YCoAl2 (Cmcm) by r2SCAN -> superconducting critical temperature T_c at μ* = 0.10 1.4 K, superconducting critical temperature T_c at μ* = 0.16 0.28 K